Simulation summary

Compound & Space group & Functional & Computed energy gap [eV] \\
\hline
MgNSe$_3$ & R$\bar{3}$, rhombohedral & HSE06+D3(BJ) & 0.00 \\